Simulation summary

1. strontium rhodium copper arsenide Sr₂RhCu₃As₄ (P4̄m2, no. 115): DFT (r2SCAN) hyperbolic spectral bandwidth Δ(ħω) 0.00 eV, mean ε2 over 800–2500 nm (interband only, no Drude term) 34
2. iron silicide Fe₂Si (Cmcm, no. 63): DFT (r2SCAN) hyperbolic spectral bandwidth Δ(ħω) 0.00 eV, mean ε2 over 800–2500 nm (interband only, no Drude term) 28
3. intermetallic BaZn₃Al₃ (P2₁/m, no. 11): DFT (r2SCAN) hyperbolic spectral bandwidth Δ(ħω) 0.00 eV, mean ε2 over 800–2500 nm (interband only, no Drude term) 53
4. intermetallic SrMg₈Ga₄ (I4/mmm, no. 139): DFT (r2SCAN) hyperbolic spectral bandwidth Δ(ħω) 0.00 eV, mean ε2 over 800–2500 nm (interband only, no Drude term) 52
5. Mg2GaSn (P4/mmm): DFT (r2SCAN) hyperbolic spectral bandwidth Δ(ħω) 0.26 eV, mean ε2 over 800–2500 nm (interband only, no Drude term) 39
6. praseodymium copper silicide PrCuSi (P6₃/mmc, no. 194): DFT (r2SCAN) hyperbolic spectral bandwidth Δ(ħω) 0.00 eV, mean ε2 over 800–2500 nm (interband only, no Drude term) 31
7. intermetallic TaNi₉Al₂ (P4/mmm, no. 123): DFT (r2SCAN) hyperbolic spectral bandwidth Δ(ħω) 0.00 eV, mean ε2 over 800–2500 nm (interband only, no Drude term) 48
8. Ag4ZnGa7 (P-3m1): DFT (r2SCAN) hyperbolic spectral bandwidth Δ(ħω) 0.00 eV, mean ε2 over 800–2500 nm (interband only, no Drude term) 68
9. intermetallic La₈Ag₂Ga (C2/m, no. 12): DFT (r2SCAN) hyperbolic spectral bandwidth Δ(ħω) 0.00 eV, mean ε2 over 800–2500 nm (interband only, no Drude term) 53
10. Sr2Rh5Ga4 (Fmmm): DFT (r2SCAN) hyperbolic spectral bandwidth Δ(ħω) 0.00 eV, mean ε2 over 800–2500 nm (interband only, no Drude term) 40
11. intermetallic Sr₃Ga₂ (C2/c, no. 15): DFT (r2SCAN) hyperbolic spectral bandwidth Δ(ħω) 0.00 eV, mean ε2 over 800–2500 nm (interband only, no Drude term) 26
12. MgRh2Al3 (Cmcm): DFT (r2SCAN) hyperbolic spectral bandwidth Δ(ħω) 0.00 eV, mean ε2 over 800–2500 nm (interband only, no Drude term) 9.1
13. Ba3 N2 Si2 (P2₁/m, no. 11): r2SCAN+rVV10 hyperbolic spectral bandwidth Δ(ħω) 0.65 eV, mean ε2 over 800–2500 nm (interband only, no Drude term) 2.1
14. intermetallic Zn₂InGa₂ (P4/mbm, no. 127): DFT (r2SCAN) hyperbolic spectral bandwidth Δ(ħω) 0.00 eV, mean ε2 over 800–2500 nm (interband only, no Drude term) 79
15. calcium lanthanum selenide Ca₂LaSe₃ (Immm, no. 71): r2SCAN+rVV10 hyperbolic spectral bandwidth Δ(ħω) 0.00 eV, mean ε2 over 800–2500 nm (interband only, no Drude term) 1.1
16. Ba2Ir2Ga5 (P4/mmm): DFT (r2SCAN) hyperbolic spectral bandwidth Δ(ħω) 0.00 eV, mean ε2 over 800–2500 nm (interband only, no Drude term) 6.2